## a-SiBON (26.4 at.% Si, 14.9 at.% B, 25.8 at.% O and 32.9 at.% N)
r²SCAN results
remark: a learned potential made the glass
ε(0): 5.127